Compound, Symmetry, System, Functional, Remark, Result
PdAl6Ge2, P-62m, -, DFT-r2SCAN, -, elastic modulus c11 120 GPa; elastic modulus c12 106 GPa; elastic modulus c13 62.5 GPa; elastic modulus c33 112 GPa; elastic modulus c44 33.6 GPa
cubic RhSn₂, No. 225, (001) plane strained biaxially by -1%, DFT-PBEsol, without LO-TO splitting, highest optical phonon frequency at Γ 168 1/cm